DFT results

At the r2SCAN+rVV10 level, TiY4Sb5 [P-3m1, trigonal] shows a density of 5.96 g/cm³, an energy above competing phases of 47 meV/atom, a cohesive energy of 4.82 eV/atom and a states at Fermi level of 0.16 per eV per atom.
According to DFT-HSE06, electrons in Bi2TbLi3 [P-3m1, trigonal] has a highest power factor over relaxation time (300 K) of 14 ×10¹⁰ W/(m K² s), a highest power factor over relaxation time (600 K) of 46 ×10¹⁰ W/(m K² s) and a highest power factor over relaxation time (900 K) of 83 ×10¹⁰ W/(m K² s).
At the r2SCAN+U level, CsCeIn2Cl6 [R3] shows an electron density of states mass of 38 m_e, an effective density of conduction states at 300 K of 5.9e+21 per cm³, a distance to the next conduction band of its spin of 0.00 eV, a distance to the conduction bottom of the other spin of 0.82 eV, a hole density of states mass of 19 m_e and an effective density of valence states at 300 K of 2.1e+21 per cm³.
According to r2SCAN+U, Ni2O5S [C2/m, monoclinic] has a density of 3.93 g/cm³ and an energy above competing phases of 68 meV/atom.
At the DFT-r2SCAN level, the (100) surface of CuAs2 [P21/c] (ending in Cu over As, from the bulk band edges) shows a surface ionization energy of 4.33 eV.
At the mBJ level, Na2O [Pnma, orthorhombic] shows a calculated smallest direct gap of 5.331 eV.
At the DFT-r2SCAN level, Ir2Mg3Ca4 [C2/m, monoclinic] shows an elastic constant (C44) of 26.5 GPa, an elastic constant (C55) of 10.5 GPa, an elastic constant (C66) of 33.2 GPa, an elastic constant (C15) of -3.4 GPa, an elastic constant (C25) of -5.9 GPa and an elastic constant (C35) of 3.1 GPa.
According to DFT-r2SCAN, AgSbSe2 [R-3m] has a nearest neighbours (Ag–Se) of 2.86 Å and a nearest neighbours (Sb–Se) of 2.90 Å.
According to GFN1-xTB (tight binding), PbGeSi4N8 [Pm] has a shear modulus (Hill average) of 58.89 GPa, a Young's modulus (Hill average) of 154.6 GPa, a Poisson's ratio (Hill average) of 0.312, a longitudinal speed of sound in a polycrystal of 6.736 km/s and a transverse speed of sound in a polycrystal of 3.520 km/s.
At the DFT-r2SCAN level, ZnP3 [Pmmn, orthorhombic] shows a wavelength (dip in reflectance) of 530 nm and a reflectance (dip in reflectance) of 27 %.
According to DFT-HSE06, MnCuBaS3 [Cmcm, orthorhombic] has a calculated gap of one spin of 2.23 eV.
At the PBEsol+DMFT level, Ir5V [P4/mmm, tetragonal] shows a largest lasting moment of a d shell in the paramagnet of 0.211 μB, a largest instantaneous moment of a d shell of 1.832 μB and a mass enhancement of the quasiparticles of 1.072.
According to DFT-r2SCAN, CoLi2NaH6 [P-3m1, trigonal] has a quadrupole coupling size (Li) of 0.187 MHz, a highest NQR line (Li) of 0.094 MHz, a field gradient Vzz (Co) of 2.90 ×10²¹ V/m², a field gradient's asymmetry (Co) of 0.00, a quadrupole coupling size (Co) of 29.5 MHz and a highest NQR line (Co) of 6.31 MHz.
At the DFT-r2SCAN level, Zr6C2ON3 [C2/m] shows a formation energy of -1.82 eV per atom.
According to DFT-r2SCAN, Cu3LaSr [Cmcm, orthorhombic] has a volume of 24.2 Å³ per atom.
At the PET-OMat-S (machine-learned potential) level, Ti4GeBCP [P3m1] (1 + 1 superlattice) shows a volume of 13.5 Å³ per atom.
At the r2SCAN + SOC level, Co4MoTa [P-3m1, trigonal] shows a magnetic anisotropy constant of -2.72 MJ/m³, a magnetic anisotropy energy of -0.32 meV per magnetic atom and a spin magnetisation of 1.11 T.
According to DFT-HSE06, MgSbS2I [C2/m, monoclinic] has a mean distance from the S site to its first shell of neighbours of 2.740 Å.
According to DFT-r2SCAN, Al2Pt5Y [I4/mmm, tetragonal] has a resistivity at 300 K of 10.0 μΩ cm.
At the GAM level, a (10-10) film of AuPd2Sc3Mg3 (thickness ≈ 12 Å, indices referred to the ordered cell, Cd substituted for the outermost Mg) shows a density of states within about 0.2 eV of the Fermi level of 0.938 states/eV per atom.
According to DFT-r2SCAN, Ti4N5 [I4/m, tetragonal] has a field gradient Vzz (Ti) of -3.13 ×10²¹ V/m², a field gradient's asymmetry (Ti) of 0.76, a quadrupole coupling size (Ti) of 18.7 MHz and a highest NQR line (Ti) of 3.76 MHz.
At the DFT-r2SCAN level, Al7Ir2Mg3 [C2/c, monoclinic] shows a states at the Fermi level of 0.32 per eV per atom.
According to r2SCAN+rVV10, TiY2Rb2Se6 [C2/m, monoclinic] has a field gradient Vzz (Ti) of -0.70 ×10²¹ V/m², a field gradient's asymmetry (Ti) of 0.61, a quadrupole coupling size (Ti) of 4.18 MHz and a highest NQR line (Ti) of 0.861 MHz.
According to DFT-r2SCAN, ZnWN2 [P63/mmc] has a shear modulus of 126 GPa, a Young's modulus of 330 GPa, a Poisson ratio of 0.31, a density of 11.7 g/cm³, a hydrostatic bulk modulus of 287 GPa and a universal anisotropy index of 1.6.